First-principles data

Ba2FeWO6 (space group Immm) was studied in r2SCAN+U, where its electric field gradient (EFG) Vzz at tungsten nuclei equals -3.14 ×10²¹ V/m² and its (Vxx − Vyy)/Vzz at the W site equals 0.38.
C17H16N2S (space group P-1) was studied in r2SCAN+rVV10, where its bulk modulus B0 equals 13 GPa.